Calculated properties

Al$_3$AuSc$_3$Ge$_2$ (P$\bar{6}$2m) by r2SCAN meta-GGA -> average Sc Bader charge 1.49 e, average Au Bader charge -3.58 e, average Al Bader charge 1.34 e, average Ge Bader charge -2.45 e
Cr$_5$GaS$_8$ (Cm) by r2SCAN meta-GGA -> average Ga Bader charge 0.70 e, average Cr Bader charge 1.39 e, average S Bader charge -0.96 e
MgCa$_3$Sr$_{12}$ (P4/mmm) by r2SCAN meta-GGA -> average Sr Bader charge 0.50 e, average Ca Bader charge -1.34 e, average Mg Bader charge -2.02 e
Ca2AgAl (P21/m) by r2SCAN meta-GGA -> average Ca Bader charge 1.34 e, average Ag Bader charge -1.84 e, average Al Bader charge -0.83 e